Ag6SiSO8 (I4_1/amd, No. 141), Se_{Ag} defect (5-fold site), 1 in 12 by HISS (remark: doubtful) → calculated widest gap near the Fermi level 1.613 eV
ordered La2Sc2Se0.5S0.5 (C2/m, No. 12) by SevenNet-l3i5 (machine-learned potential) → bulk modulus 44 GPa